Simulation summary

## La2CuSb4 (P-4m2)
r²SCAN+rVV10 results
volume of the unit cell: 193.1 Å³
number of formula units Z: 1

## InYSe2 (R3m)
r²SCAN+rVV10 results
volume of the unit cell (hexagonal axes): 338.8 Å³
number of atoms in the cell: 12

## Mg3N2O8 (P21/c)
PET-OMAD-S (machine-learned potential) results
volume of the unit cell: 273.4 Å³
number of atoms in the cell: 26

## Co5Sc4Mg (P4/mmm)
MACE-MPA-0 (machine-learned potential) results
volume of the unit cell: 150.3 Å³
number of formula units Z: 1
volume per atom: 15.03 Å³

## WSiC2 (P3m1)
PET-MAD-S 1.6 (machine-learned potential) results
volume of the unit cell (8 atoms): 91.57 Å³

## Ag4Mg2Sr (I4/mmm)
HSE12s results
volume of the unit cell (Z = 2): 309.2 Å³

## C5H11Cl2NO2PtS (P1)
r²SCAN+rVV10 results
volume of the unit cell: 491.3 Å³
number of formula units Z: 2

## PdLi2H2 (Fmmm)
r2SCAN meta-GGA results
volume of the unit cell (Z = 4): 194.7 Å³
volume per atom: 9.733 Å³

## In2CuCo2 (I4/mmm)
GGA-PBEsol results
volume of the unit cell (10 atoms): 146.0 Å³

## Hf2RuCu (P4/mmm)
r2SCAN meta-GGA results
volume of the unit cell: 67.30 Å³
number of atoms in the cell: 4
volume per atom: 16.82 Å³

## ZnPd5Se (P4/mmm)
r2SCAN meta-GGA results
volume of the unit cell: 109.5 Å³
number of formula units Z: 1

## BaSi4O9 (C2)
SCAN+rVV10 results
volume of the unit cell (28 atoms): 315.2 Å³